Computed values

DFT-r2SCAN predicts that AlPt$_{2}$Ca [Pmmn] has an elastic modulus c$_{44}$ of 15.4 GPa, an elastic modulus c$_{55}$ of 18.6 GPa and an elastic modulus c$_{66}$ of 47.7 GPa.